DFT results

Formula	Space group	System	Functional	Remark	Result
As3AlN3P	P3m1	-	r2SCAN meta-GGA	-	electronic DOS in a window of about ±0.2 eV centered on the Fermi energy 0.240 states/eV per atom
Nb3S2	I4/mmm	-	rVV10	-	minimum optical phonon frequency ω_min at the Γ point (imaginary modes negative) 75.10 1/cm
PtSr2Ge3	Pmm2	-	r2SCAN meta-GGA	-	bulk resistivity times mean free path along the axis where the product is largest 33.1 ×10⁻¹⁶ Ω m²
Au3BaCsH6	R3	-	r2SCAN meta-GGA	-	ΔEf -0.30 eV/atom
AlGaNSb	Cm	ordered Cm structure with 58% unlike-atom pairs	BEEF-vdW	doubtful: it includes the strain energy of another functional's geometry	ΔE relative to the Pmc21 configuration 30.23 meV/atom
CuBiF6	Fm-3m	-	r²SCAN shifted to the HSE06 gap	-	direct-transition absorption coefficient α(589 nm) 17 per μm; ideal PCE at 0.5 μm absorber thickness (direct transitions only) 28.4 %
Zr2OsPtSb2	I-42d	-	r²SCAN shifted to the HSE06 gap	-	index of refraction at 589 nm for light polarized perpendicular to the c-axis 4.99; real part of the refractive index for E ∥ c at 589 nm 4.93
Mg2BN2Cl	Pbca	-	r²SCAN shifted to the HSE06 gap	-	a-axis refractive index at 589 nm 1.80; index of refraction along b at a wavelength of 589 nm 1.88; real part of the refractive index for E ∥ c at 589 nm 1.86
RhTi3C	Cmcm	-	r2SCAN meta-GGA	-	DOS at the Fermi level 1.01 per eV per atom
C16H26Cl2N2O16	P-1	-	r²SCAN+rVV10	-	second-order elastic constant C44 10.5 GPa; second-order elastic constant C55 8.8 GPa; second-order elastic constant C66 10.9 GPa; second-order elastic constant C14 1.6 GPa; second-order elastic constant C15 0.4 GPa; second-order elastic constant C16 -0.5 GPa
CaCdSn2P4	I-4	-	r²SCAN+D3(BJ)-ATM	-	minimum optical phonon frequency ω_min at the Γ point (imaginary modes negative) 61.73 1/cm
MoP2O8	P21212	-	r²SCAN+rVV10 shifted to the HSE06 gap	-	long-wavelength index of refraction 1.81; ion-clamped dielectric constant 3.26; refractive index n (λ = 589 nm) 1.84; Δn (long-wavelength limit) 0.016; birefringence Δn at 589 nm 0.018; Vd 38